Calculated properties

formula	space group	functional	result
Lu2ZnO4	C2/m	r2SCAN	nearest neighbours (Zn–O) 1.84 Å; nearest neighbours (Lu–O) 2.17 Å
Ca2Au6Zn9	P6/mmm	r2SCAN	nearest neighbours (Au–Zn) 2.61 Å; nearest neighbours (Zn–Zn) 2.69 Å; nearest neighbours (Ca–Au) 3.10 Å